DFT-HSE06 gives TiCoPdAl (F-43m) a calculated Eg of 0.00 eV.
optB86b-vdW gives Hf2CoNiSi2Ge2 (Pm) a calculated Eg of 0.00 eV.
DFT-HSE06 predicts that Pu2N2F (C2/m) has a calculated Eg of 0.46 eV.
GW (G0W0 from r2SCAN) gives CaGa2I6 (R3) (start: r²SCAN) a calculated Eg of 4.18 eV.
DFT-r2SCAN gives YScZr2N4 (Imma) a calculated Eg of 0.00 eV.
DFT-HSE06 predicts that Sr2AgBi (P4/mmm) has a calculated Eg of 0.00 eV.
DD-RSH-CAM with spin-orbit coupling predicts that Bi2In4Se9 (P21/m) has a calculated Eg of 1.69 eV.
rev-vdW-DF2 gives As5P3 (P3m1) (+1% strain applied along the [11-20] axis) a calculated Eg of 0.00 eV.